Calculated properties

LaZrSn in P4/nmm
functional: r²SCAN
net magnetic moment: 0.12 μB per atom